| formula | symmetry | lab value | method | result |
|---|---|---|---|---|
| ZnPdZr | P6_3/mmc, No. 194 | - | DFT-r2SCAN | shear modulus 47.3 GPa; Young's modulus 127 GPa; Poisson ratio 0.34; density 8.76 g/cm³; hydrostatic bulk modulus 133 GPa; universal anisotropy index 0.13 |
| C6H15NO8 | P2_1, No. 4 | - | r2SCAN+rVV10 | shear modulus 10.2 GPa; Young's modulus 26.8 GPa; Poisson ratio 0.31; density 1.60 g/cm³; hydrostatic bulk modulus 21.6 GPa; universal anisotropy index 2.0 |
| GdVO3 | Pc | GdVO3 (perovskite, Pnma): density 7.41 g/cm³ (from unit-cell volume) | r2SCAN+U | shear modulus 62.3 GPa; Young's modulus 161 GPa; Poisson ratio 0.30; density 7.09 g/cm³; hydrostatic bulk modulus 132 GPa; universal anisotropy index 0.42 |
| Sn2In3CoSc3 | P-62m, No. 189 | - | DFT-r2SCAN | shear modulus 43.8 GPa; Young's modulus 110 GPa; Poisson ratio 0.25; density 6.66 g/cm³; hydrostatic bulk modulus 74.6 GPa; universal anisotropy index 0.13 |
| CoNi | P-3m1 | CoNi (fcc, Fm-3m): shear modulus 69.6 GPa, Young's modulus 183.4 GPa (tensile test) | DFT-r2SCAN | shear modulus 105 GPa; Young's modulus 271 GPa; Poisson ratio 0.29; density 9.21 g/cm³; hydrostatic bulk modulus 220 GPa; universal anisotropy index 0.27 |
| Sn6ScLa | P4/mmm, No. 123 | - | DFT-r2SCAN | shear modulus 17.8 GPa; Young's modulus 48.8 GPa; Poisson ratio 0.37; density 7.16 g/cm³; hydrostatic bulk modulus 61.2 GPa; universal anisotropy index 1.6 |
| CuZnO5As | Pnnm, No. 58 | - | DFT-r2SCAN | shear modulus 33.8 GPa; Young's modulus 88.1 GPa; Poisson ratio 0.30; density 4.43 g/cm³; hydrostatic bulk modulus 71.4 GPa; universal anisotropy index 0.65 |
| AlRhO3 | P63/mmc | - | DFT-r2SCAN | shear modulus 116 GPa; Young's modulus 301 GPa |